orthorhombic Mg$_{8}$B$_{5}$N$_{10}$I [No. 74], holmium incorporated on the magnesium sublattice, most favourable growth environment for this defect, position 8i, (x, y, z) = (0.2, 0.25, 0.03) by r2SCAN with HSE06 band edges (remark: further charges may be stable) => formation energy ΔE$_{f}$ with the Fermi level at the center of the bandgap 0.34 eV
hexagonal AgBaSb [No. 194], silver vacancy, Δμ at the growth limit of lowest defect ΔH$_{f}$ by r2SCAN+rVV10 with HSE06 band edges => formation energy ΔE$_{f}$ with the Fermi level at the center of the bandgap -0.18 eV
rhombohedral TlKO$_{2}$ [No. 166], thallium-on-potassium antisite defect, Δμ at the growth limit of lowest defect ΔH$_{f}$ by r2SCAN with HSE06 band edges (remark: further charges may be stable) => formation energy ΔE$_{f}$ with the Fermi level at the center of the bandgap -1.01 eV
monoclinic BaAs$_{2}$O$_{6}$ [No. 15], silicon incorporated on the arsenic sublattice, 4e (0, 0.53, 0.25), under optimal growth conditions for forming this defect by r2SCAN with HSE06 band edges (remark: further charges may be stable) => formation energy ΔE$_{f}$ with the Fermi level at the center of the bandgap 1.23 eV
orthorhombic CdErCsTe$_{3}$ [No. 63], magnesium incorporated on the erbium sublattice, Δμ at the growth limit of lowest defect ΔH$_{f}$ by r2SCAN+rVV10 with HSE06 band edges (remark: further charges may be stable) => formation energy ΔE$_{f}$ with the Fermi level at the center of the bandgap -0.06 eV
anatase titania, argon interstitial, Δμ at the growth limit of lowest defect ΔH$_{f}$ by r2SCAN with HSE06 band edges => formation energy ΔE$_{f}$ with the Fermi level at the center of the bandgap 5.85 eV
orthorhombic Zn$_{4}$CdSe$_{4}$S [No. 44], selenium vacancy, Wyckoff 4d, x = 0, y = 0.3, z = 0.27, most favourable chemical potentials for this defect by r2SCAN with HSE06 band edges (remark: further charges may be stable) => formation energy ΔE$_{f}$ with the Fermi level at the center of the bandgap 1.77 eV
rhombohedral germanium monotelluride, yttrium incorporated on the germanium sublattice, Δμ at the growth limit of lowest defect ΔH$_{f}$ by r2SCAN+rVV10 with HSE06 band edges (remark: further charges may be stable) => formation energy ΔE$_{f}$ with the Fermi level at the center of the bandgap 1.06 eV
monoclinic KC$_{3}$O$_{4}$N$_{3}$ [No. 12], sulfur incorporated on the oxygen sublattice, Wyckoff 8j, x = 0.19, y = 0.25, z = 0.69, at equilibrium with the decomposition phases by r2SCAN with HSE06 band edges (remark: further charges may be stable) => formation energy ΔE$_{f}$ with the Fermi level at the center of the bandgap 0.37 eV
trigonal PdBaTeO$_{6}$ [No. 149], oxygen vacancy, reservoirs: phases into which the host would decompose by r2SCAN with HSE06 band edges => formation energy ΔE$_{f}$ with the Fermi level at the center of the bandgap 1.89 eV
tetragonal InCd$_{2}$AgS$_{4}$ [No. 121], silver vacancy, Δμ at the growth limit of lowest defect ΔH$_{f}$ by r2SCAN+rVV10 with HSE06 band edges => formation energy ΔE$_{f}$ with the Fermi level at the center of the bandgap 0.85 eV
rhombohedral hafnium disulphide (HfS$_{2}$) [No. 166], iron incorporated on the hafnium sublattice, Δμ at the growth limit of lowest defect ΔH$_{f}$ by r2SCAN+rVV10 with HSE06 band edges => formation energy ΔE$_{f}$ with the Fermi level at the center of the bandgap 1.46 eV
half-Heusler NiYSb, yttrium vacancy, Δμ at the growth limit of lowest defect ΔH$_{f}$ by r2SCAN with HSE06 band edges => formation energy ΔE$_{f}$ with the Fermi level at the center of the bandgap 2.02 eV
trigonal AlScTeO$_{6}$ [No. 163], cerium incorporated on the scandium sublattice, Δμ at the growth limit of lowest defect ΔH$_{f}$ by r2SCAN with HSE06 band edges => formation energy ΔE$_{f}$ with the Fermi level at the center of the bandgap 0.59 eV
monoclinic MgCa$_{2}$Li$_{4}$Si$_{2}$N$_{6}$ [No. 12], europium incorporated on the calcium sublattice, Δμ at the growth limit of lowest defect ΔH$_{f}$ by r2SCAN with HSE06 band edges => formation energy ΔE$_{f}$ with the Fermi level at the center of the bandgap 0.55 eV
triclinic Ag$_{10}$Si$_{4}$O$_{13}$ [No. 2], phosphorus incorporated on the silicon sublattice, Wyckoff position 2i (0.07, 0.97, 0.25), chemical potentials set by the decomposition products by r2SCAN with HSE06 band edges => formation energy ΔE$_{f}$ with the Fermi level at the center of the bandgap 0.29 eV